r2SCAN+rVV10 run on Tl2NpPu2S6 (space group C2/m) finished: E_above_hull = 46 meV per atom, cohesive energy of the solid = 4.81 eV/atom, density = 6.95 g/cm³
r2SCAN+rVV10 run on monoclinic Nd2B6O10(OH)4·H2O (space group No. 15) (remark: 4f levels left out) finished: E_above_hull = 0.0 meV per atom, density = 3.68 g/cm³
r2SCAN+rVV10 run on monoclinic KCrO3(IO3) (space group No. 14) finished: E_above_hull = 4 meV per atom, cohesive energy of the solid = 3.95 eV/atom, density = 3.79 g/cm³, ΔHf (incl. SOC) = -1.366 eV/atom
r2SCAN+U run on monoclinic TlNpPuO6 (space group No. 12) finished: E_above_hull = 149 meV per atom, density = 7.47 g/cm³
r2SCAN run on monoclinic BeSnAsP (space group No. 9) finished: E_above_hull = 5 meV per atom, cohesive energy of the solid = 3.60 eV/atom, density = 4.61 g/cm³, ΔHf (incl. SOC) = -0.270 eV/atom
r2SCAN+rVV10 run on trigonal Gd2CI2 (space group No. 164) finished: E_above_hull = 52 meV per atom, cohesive energy of the solid = 4.97 eV/atom, density = 6.96 g/cm³, ΔHf (incl. SOC) = -1.118 eV/atom
r2SCAN+rVV10 run on trigonal C12H24Br8Fe3N24 (space group No. 147) finished: E_above_hull = 274 meV per atom, cohesive energy of the solid = 4.17 eV/atom, density = 2.40 g/cm³
r2SCAN+rVV10 run on monoclinic Cs3Rb2TlCl6 (space group No. 12) finished: E_above_hull = 32 meV per atom, cohesive energy of the solid = 3.29 eV/atom, density = 3.64 g/cm³, ΔHf (incl. SOC) = -2.086 eV/atom
r2SCAN+rVV10 run on monoclinic FrCl4F (space group No. 12) finished: E_above_hull = 73 meV per atom, density = 3.21 g/cm³, ΔHf (incl. SOC) = -1.068 eV/atom
r2SCAN+rVV10 run on orthorhombic Rb2Sb3 (space group No. 69) finished: E_above_hull = 13 meV per atom, cohesive energy of the solid = 2.46 eV/atom, density = 4.29 g/cm³, ΔHf (incl. SOC) = -0.460 eV/atom
r2SCAN+rVV10 run on In2ZrCl5F (space group I4mm) finished: E_above_hull = 52 meV per atom, cohesive energy of the solid = 3.98 eV/atom, density = 3.65 g/cm³
r2SCAN+rVV10 run on triclinic C18H36N8O8S2 (space group No. 2) finished: E_above_hull = 99 meV per atom, cohesive energy of the solid = 4.45 eV/atom, density = 1.51 g/cm³